Calculated properties

Hf3Rh3Sb2As (space group Imm2, No. 44)
functional: r2SCAN meta-GGA
cell volume per atom: 19.8 Å³ per atom

calcium dichloride (CaCl2) (space group Fm-3m, No. 225)
functional: GW (G0W0@PBE)
computed direct gap E_g,dir: 7.672 eV
measured: CaCl2 (Pnnm): band gap = 10.5 eV (single crystal, XPS and quantum yield)

TaInS2 (space group P-6m2, No. 187)
functional: r²SCAN+SOC
density of electronic states g(E) within roughly 0.2 eV on either side of the Fermi level: 0.334 states/eV per atom
avg. Fermi velocity v_F: 5.257 10⁵ m/s

SrH2 (space group Fm-3m)
functional: DFT (PBE)
computed direct gap E_g,dir: 2.917 eV

GaBP2 (space group P3m1, No. 156)
functional: DFT-LDA
computed energy band gap: 0.16 eV

NbMoN2 (space group Pmm2, No. 25), on the lattice of WMoN2
functional: DFT (PBE)
computed energy band gap: 0.00 eV

ordered HgTe0.5S0.5 (space group P3221, No. 154)
functional: HSE06 hybrid DFT
computed energy band gap: 1.37 eV

PbTaSe2 (space group P-6m2, No. 187)
functional: r²SCAN+rVV10
net spin moment: 0.00 μB/atom

2H-vanadium(IV) sulfide, two-dimensional structure, 2 layers
functional: PBE+D3(BJ)
cleavage energy E_cl: 0.58 J m⁻²

CSi7 (space group P-4m2, No. 115)
functional: GFN1-xTB (tight binding)
cell volume per atom: 18.8 Å³ per atom

MoTa2C3 (space group P-3m1, No. 164)
functional: DFT (PBEsol)
density of electronic states g(E) within roughly 0.2 eV on either side of the Fermi level: 0.405 states/eV per atom
G_VRH: 210.7 GPa
Hill-averaged Young's modulus: 525.8 GPa
elastic stiffness coefficient c11: 610.5 GPa
elastic stiffness coefficient c12: 186.2 GPa
elastic stiffness coefficient c13: 244.6 GPa

CsPb2Br2Cl3 (space group C2/c, No. 15)
functional: DFT (PBE)
crystallographic density D_x: 4.93 g/cm3
ΔE vs. competing phases: 6 meV atom⁻¹
E_coh: 3.04 eV per atom

RbFe2O4 (space group P6322, No. 182)
functional: r2SCAN meta-GGA
E_f: -1.61 eV per atom

LiGaAl (space group P63/mmc)
functional: DFT (PBEsol)
remark: doubtful
⟨d_NN⟩: 2.667 Å
unit-cell parameter a: 4.382 Å
avg. NN distance at the Al site (7 neighbors): 2.765 Å

Zr3Os2Pt (space group P-3m1, No. 164)
functional: r2SCAN meta-GGA
volume-normalized absorption cross-section of a small spherical particle in water, averaged over λ = 700–1350 nm: 5.5 μm² per μm³
volume-normalized absorption cross-section of a small spherical particle in water, averaged over λ = 400–700 nm: 12.2 μm² per μm³

Ba3SrB8O16 (space group P2, No. 3)
functional: r2SCAN meta-GGA
crystallographic density D_x: 3.66 g/cm3
ΔE vs. competing phases: 14 meV atom⁻¹
E_coh: 6.56 eV per atom

In2AlNSb2 (space group I-4m2)
functional: PET-MAD-S 1.6 (machine-learned potential)
cell volume per atom: 25.5 Å³ per atom

cubic strontium dichloride, +1% biaxial strain in the (001) plane
functional: PBE+D3(BJ)
lowest optical phonon frequency at Γ (imaginary shown as negative): 133.2 cm^-1

germanium carbide (GeC) (space group R-3m, No. 166), +1% uniaxial strain along [1-100]
functional: DFT (PBEsol)
remark: doubtful
average electron effective mass: 0.29 mₑ

ScTaC2 (space group R-3m, No. 166)
functional: DFT (PBEsol)
resistivity ρ at 300 K: 15.8 micro-ohm cm

NaSnN (space group P63mc, No. 186)
functional: r²SCAN+rVV10
crystallographic density D_x: 5.01 g/cm3
ΔE vs. competing phases: -24 meV atom⁻¹
E_coh: 3.36 eV per atom

double perovskite Ca2ZnWO6
functional: r²SCAN+rVV10
E_f: -2.76 eV per atom

TiW3Al2C2 (space group P3m1, No. 156)
functional: SevenNet-l3i5 (machine-learned potential)
cell volume per atom: 13.5 Å³ per atom

CdMg2Bi2 (space group P-3m1, No. 164)
functional: PET-MAD-S 1.6 (machine-learned potential)
lowest optical phonon frequency at Γ (imaginary shown as negative): 52.22 cm^-1